First-principles data

Cd₅Te₄S [#160] / r²SCAN / unit cell volume (hexagonal axes): 994.5 Å³ / number of formula units Z: 3
Cd₂AsI [#122] / LDA / unit cell volume (Z = 4): 515.5 Å³ / volume per atom: 32.22 Å³
Tl2ZrCl4Br2 [C2/m] / PET-OMat-S (machine-learned potential) / unit cell volume: 607.6 Å³ / number of atoms in the cell: 18 / volume per atom: 33.76 Å³
Al₄NbTi [#216] / GGA-PBEsol / unit cell volume (24 atoms): 375.1 Å³ / volume per atom: 15.63 Å³
TlYLi₂ [#225] / r²SCAN / unit cell volume: 316.6 Å³ / number of atoms in the cell: 16 / volume per atom: 19.79 Å³
Al₃RhTb₂ [#194] / r²SCAN / unit cell volume (12 atoms): 230.2 Å³
Th₄MnO₄Se₅ [#12] / r²SCAN / unit cell volume (28 atoms): 611.2 Å³
BaB₂C₄ [#40] / r²SCAN / unit cell volume (28 atoms): 372.4 Å³
C₁₀H₁₀AuN₂Se₈ [#2] / rVV10 / unit cell volume: 919.0 Å³ / number of atoms in the cell: 62 / volume per atom: 14.82 Å³
Rh₂Co₃ [#12] / r²SCAN / unit cell volume (Z = 2): 123.9 Å³
HgCs₂Br [#63] / PET-MAD-S 1.6 (machine-learned potential) / unit cell volume (16 atoms): 813.2 Å³
rock-salt SrTe [Fm-3m] / PET-MAD-S 1.6+D3(BJ) (machine-learned potential) / unit cell volume: 293.7 Å³ / number of formula units Z: 4 / volume per atom: 36.71 Å³